DFT results

Within HSE, PaSeSBr (space group P3m1, trigonal) is found to have a calculated Eg^dir of 2.19 eV, a calculated band-gap energy (incl. SOC) of 1.93 eV and a calculated lowest direct energy gap with spin–orbit effects of 2.01 eV. Within r2SCAN+rVV10 shifted to the HSE06 gap, Li3HoEr2Te6 (lithium holmium erbium telluride) (space group C2/m, monoclinic) (remark: 4f levels left out) is found to have a calculated blueshift of the absorption onset from the bandgap of 1.30 eV, a direct optical absorption onset E_onset at 10 μm⁻¹ of 2.97 eV, a linear absorption coefficient (direct transitions, 589 nm) of 0.00 per μm and an ideal solar cell efficiency η (thickness L = 0.5 μm, direct absorption) of 2.9 %.